DFT results

r²SCAN predicts that Na3Mg2US6 (C2/m) has a C46 of 4.4 GPa.
r²SCAN gives Y2FeAl3 (P6_3/mmc) an Y 4d partial density of states at the Fermi level per eV per Y atom of 0.81, a Fe 3d partial density of states at the Fermi level per eV per Fe atom of 1.07 and an Al 3p partial density of states at the Fermi level per eV per Al atom of 0.23.
r2SCAN with HSE06 band edges predicts that a Mg atom occupying a La lattice site in La3YO6 (R-3) has an emission linewidth at room temperature for electron capture by the 0 charge state of 0.71 eV.
PET-OMat-S (machine-learned potential) gives Pd4Ga (Cmmm) a ΔEf of -0.31 eV atom⁻¹.